DFT results

Compound & Symmetry & Case & Method & Result \\
\hline
titanium nickel phosphide (TiNi$_{4}$P$_{2}$) & No. 136 & Te$_\text{P}$, 1 in every 8 substituted & HSE12s & density of states N(E) averaged over approximately E$_{F}$ ± 0.4 eV 0.513 states/eV per atom \\
magnesium cobalt rhodium silicide (Mg$_{4}$Co$_{3}$RhSi$_{2}$) & No. 38 & - & vdW-DF-cx & density of states N(E) averaged over approximately E$_{F}$ ± 0.4 eV 0.558 states/eV per atom \\
Ir$_{5}$Ag intermetallic & No. 123 & - & DFT-r2SCAN & density of states N(E) averaged over approximately E$_{F}$ ± 0.4 eV 0.883 states/eV per atom; ω$_{max}$(Γ) of the simulation cell 203.4 1/cm \\
V3AuN & Pm-3m & - & DFT-PBEsol & density of states N(E) averaged over approximately E$_{F}$ ± 0.4 eV 1.001 states/eV per atom \\